Simulation summary

compound, space group, theory, result
Ta2TiRuO8, #10, DFT-PBE, conventional cell volume 137.9 Å³; number of formula units Z 1
BaPdO2, #123, DFT-r2SCAN, conventional cell volume 64.54 Å³; number of atoms in the cell 4
Sr3Pb5O8, #107, DFT-PBEsol, conventional cell volume (Z = 2) 587.3 Å³
Nb3TaVN5, #8, PET-OMAD-S (machine-learned potential), conventional cell volume 205.0 Å³; number of formula units Z 2; volume per atom 10.25 Å³
Ca2GaBi2, #36, r²SCAN+rVV10, conventional cell volume (20 atoms) 594.8 Å³; volume per atom 29.74 Å³
Rb2NaAuO, #123, MACE-MPA-0 (machine-learned potential), conventional cell volume (5 atoms) 147.0 Å³
CoSc7I12, R-3, r²SCAN+rVV10, conventional cell volume (hexagonal axes) 1941 Å³; number of atoms in the cell 60; volume per atom 32.35 Å³
rock-salt potassium bromide, -, r²SCAN+D3, conventional cell volume 280.6 Å³; number of formula units Z 4
dicesium uranium hexabromide, #225, PET-OMat-S (machine-learned potential), conventional cell volume (Z = 4) 1503 Å³; volume per atom 41.76 Å³
ScRhNiIn, #216, vdW-DF-cx, conventional cell volume 250.7 Å³; number of atoms in the cell 16
HfTi2S6, #162, r²SCAN+rVV10, conventional cell volume (9 atoms) 183.1 Å³
Ca2MgAg4In3, #115, DFT-PBEsol, conventional cell volume 230.0 Å³; number of atoms in the cell 10; volume per atom 23.00 Å³
Si3Sn, Pm-3m, DFT-HSE06, conventional cell volume 72.92 Å³; number of atoms in the cell 4; volume per atom 18.23 Å³
Sr2Ca2Mg2P2BiSb, Cm, PET-MAD-S 1.6 (machine-learned potential), conventional cell volume 578.0 Å³; number of atoms in the cell 20
ordered Sn0.125Ge0.75Si0.125, #156, GFN1-xTB (tight binding), conventional cell volume 199.6 Å³; number of atoms in the cell 8; volume per atom 24.95 Å³
ZnBeO2, #122, DFT-r2SCAN, conventional cell volume (Z = 4) 144.0 Å³